Task: estimate the r2SCAN+U+rVV10 result for MnGeI$_4$ (C2/m).
Answer: first-neighbor distance r(Mn–I) 2.92 Å and first-neighbor distance r(Ge–I) 2.99 Å

Q: What does r2SCAN meta-GGA give for AuNbTiHf (P4mm)?
A: The first-neighbor distance r(Ti–Nb) is 2.79 Å, the first-neighbor distance r(Ti–Au) is 2.88 Å and the first-neighbor distance r(Hf–Nb) is 2.91 Å.

Q: What does r2SCAN+U+rVV10 give for VF3·3H2O (R3m)?
A: The first-neighbor distance r(O–H) is 0.99 Å, the first-neighbor distance r(H–F) is 1.60 Å and the first-neighbor distance r(V–F) is 1.93 Å.

Q: What does r2SCAN meta-GGA give for Ni$_2$CoCa$_2$ (Immm)?
A: The first-neighbor distance r(Co–Ni) is 2.39 Å and the first-neighbor distance r(Ca–Ni) is 2.96 Å.

Task: estimate the r2SCAN meta-GGA result for Sr$_5$As$_3$O$_{12}$Cl (P6$_3$/m).
Answer: first-neighbor distance r(As–O) 1.69 Å, first-neighbor distance r(Sr–O) 2.45 Å and first-neighbor distance r(Sr–Cl) 3.15 Å

Task: estimate the r2SCAN+rVV10 result for K2S2 (P-62m).
Answer: nearest-neighbour S–S distance 2.12 Å and first-neighbor distance r(K–S) 3.12 Å

Task: estimate the r2SCAN meta-GGA result for Rh$_2$NbYSb$_2$ (Pmn2$_1$).
Answer: first-neighbor distance r(Nb–Rh) 2.48 Å, first-neighbor distance r(Rh–Sb) 2.62 Å and first-neighbor distance r(Y–Rh) 2.81 Å

Task: estimate the r2SCAN meta-GGA result for Cu$_3$Sr$_2$As$_4$ (P$\bar{4}$m2).
Answer: first-neighbor distance r(Cu–As) 2.45 Å and first-neighbor distance r(Sr–Cu) 3.18 Å